{"formula": "Ca2BiCrO6", "sg": "Cmc2_1, #36", "xc": "r2SCAN+U shifted to the HSE06 gap", "real part of the refractive index for E ∥ a at 589 nm": 2.04, "b-axis refractive index at 589 nm": 2.01, "refractive index at 589 nm for light polarized along c": 2.14}
{"formula": "ordered SnBr0.5Cl1.5", "sg": "C2/m, #12", "xc": "r2SCAN+rVV10 shifted to the HSE06 gap", "real part of the refractive index at 589 nm with the electric field 18° off the a axis": 2.07, "refractive index at 42° from [001] at a wavelength of 589 nm": 2.22, "b-axis refractive index at 589 nm": 2.25}
{"formula": "KBrF4", "sg": "I4/mcm", "xc": "r2SCAN shifted to the HSE06 gap", "refractive index perpendicular to the c axis at 589 nm": 1.57, "refractive index at 589 nm for light polarized along c": 1.74}
{"formula": "NaBa4Ge3S10Cl", "sg": "P6_3, #173", "xc": "r2SCAN+rVV10 shifted to the HSE06 gap", "refractive index perpendicular to the c axis at 589 nm": 2.24, "refractive index at 589 nm for light polarized along c": 2.27}
{"formula": "CdSbAt", "sg": "P2_1/m, #11", "xc": "r2SCAN shifted to the HSE06 gap + spin-orbit coupling", "refractive index at 30° from [001] at a wavelength of 589 nm": 3.28, "b-axis refractive index at 589 nm": 3.28, "real part of the refractive index at 589 nm with the electric field 14° off the a axis": 3.44}
{"formula": "K6Po2O", "sg": "P-3m1", "xc": "r2SCAN+rVV10 shifted to the HSE06 gap", "refractive index perpendicular to the c axis at 589 nm": 2.30, "refractive index at 589 nm for light polarized along c": 2.26}
{"formula": "C2H13B11KNO", "sg": "C2/m, #12", "xc": "r2SCAN+rVV10 shifted to the HSE06 gap", "b-axis refractive index at 589 nm": 1.73, "real part of the refractive index at 589 nm with the electric field 24° off the a axis": 1.75, "refractive index at 11° from [001] at a wavelength of 589 nm": 1.81}
{"formula": "CuAl2Si2O7F2", "sg": "Pnma", "xc": "r2SCAN shifted to the HSE06 gap", "real part of the refractive index for E ∥ a at 589 nm": 1.60, "b-axis refractive index at 589 nm": 1.63, "refractive index at 589 nm for light polarized along c": 1.58}
{"formula": "NaTlMoBr6", "sg": "P-31c, #163", "xc": "r2SCAN+U+rVV10 shifted to the HSE06 gap", "refractive index perpendicular to the c axis at 589 nm": 2.32, "refractive index at 589 nm for light polarized along c": 2.24}
{"formula": "BiCrO4", "sg": "Cmmm", "xc": "r2SCAN+U shifted to the HSE06 gap", "real part of the refractive index for E ∥ a at 589 nm": 2.75, "b-axis refractive index at 589 nm": 2.53, "refractive index at 589 nm for light polarized along c": 2.58}
{"formula": "Cs2Dy2HfS6", "sg": "C2/m", "xc": "r2SCAN+rVV10 shifted to the HSE06 gap", "refractive index n for 589 nm light polarised normal to (001)": 2.22, "real part of the refractive index for E ∥ a at 589 nm": 2.38, "b-axis refractive index at 589 nm": 2.38}
{"formula": "Ca2GaRhO5", "sg": "Cmc2_1, #36", "xc": "r2SCAN shifted to the HSE06 gap", "real part of the refractive index for E ∥ a at 589 nm": 2.28, "b-axis refractive index at 589 nm": 2.17, "refractive index at 589 nm for light polarized along c": 2.09}
{"formula": "K2HgSn", "sg": "Cmcm", "xc": "r2SCAN shifted to the HSE06 gap", "real part of the refractive index for E ∥ a at 589 nm": 2.15, "b-axis refractive index at 589 nm": 5.34, "refractive index at 589 nm for light polarized along c": 4.72}
{"formula": "Ca3WO5Cl2", "sg": "Pnma", "xc": "r2SCAN shifted to the HSE06 gap", "real part of the refractive index for E ∥ a at 589 nm": 1.86, "b-axis refractive index at 589 nm": 1.88, "refractive index at 589 nm for light polarized along c": 1.88}
{"formula": "Rb2Cr2O7", "sg": "P21/c", "xc": "r2SCAN shifted to the HSE06 gap", "real part of the refractive index at 589 nm with the electric field 56° off the a axis": 1.86, "b-axis refractive index at 589 nm": 1.91, "refractive index at 30° from [001] at a wavelength of 589 nm": 1.97, "experimental value": "Rb2Cr2O7 (phase not stated): refractive index = 1.74 (at 589 nm, middle principal value)"}
{"formula": "Cu2TeCl2", "sg": "P-1", "xc": "r2SCAN+rVV10 shifted to the HSE06 gap", "real part of the refractive index at 589 nm with the electric field 29° off the a axis": 2.11, "refractive index at 28° from [001] at a wavelength of 589 nm": 2.34, "index of refraction at 589 nm along a principal axis tilted 59° from b": 3.03}
{"formula": "CsK2AsS4", "sg": "I-42m", "xc": "r2SCAN+rVV10 shifted to the HSE06 gap", "refractive index perpendicular to the c axis at 589 nm": 1.94, "refractive index at 589 nm for light polarized along c": 1.92}
{"formula": "AgCrSnCl6", "sg": "P312, #149", "xc": "r2SCAN+U+rVV10 shifted to the HSE06 gap", "refractive index perpendicular to the c axis at 589 nm": 2.32, "refractive index at 589 nm for light polarized along c": 2.37}
{"formula": "RbHTe", "sg": "Amm2, #38", "xc": "r2SCAN+rVV10 shifted to the HSE06 gap", "real part of the refractive index for E ∥ a at 589 nm": 3.19, "b-axis refractive index at 589 nm": 1.95, "refractive index at 589 nm for light polarized along c": 1.92}
{"formula": "SrPtO3", "sg": "P6_3mc, #186", "xc": "r2SCAN shifted to the HSE06 gap", "refractive index perpendicular to the c axis at 589 nm": 2.12, "refractive index at 589 nm for light polarized along c": 2.43}
{"formula": "gamma-LiAlO2", "xc": "r2SCAN shifted to the HSE06 gap", "refractive index perpendicular to the c axis at 589 nm": 1.60, "refractive index at 589 nm for light polarized along c": 1.59, "experimental value": "refractive index = 1.6197 (γ, single crystal, at 633 nm, in the basal plane), refractive index = 1.6014 (γ, single crystal, at 633 nm, along c)"}
{"formula": "Ba2(CN2)F2", "sg": "P-3m1, #164", "xc": "r2SCAN shifted to the HSE06 gap", "refractive index perpendicular to the c axis at 589 nm": 1.59, "refractive index at 589 nm for light polarized along c": 1.88}
{"formula": "Sr2YNi2GaO7", "sg": "Ima2", "xc": "r2SCAN+U shifted to the HSE06 gap", "real part of the refractive index for E ∥ a at 589 nm": 1.98, "b-axis refractive index at 589 nm": 2.00, "refractive index at 589 nm for light polarized along c": 1.99}
{"formula": "CeSbO4Cl", "sg": "C2/m, #12", "xc": "r2SCAN shifted to the HSE06 gap", "refractive index at 5° from [001] at a wavelength of 589 nm": 2.07, "b-axis refractive index at 589 nm": 2.15, "index of refraction at 589 nm approximately perpendicular to the bc-plane": 2.22}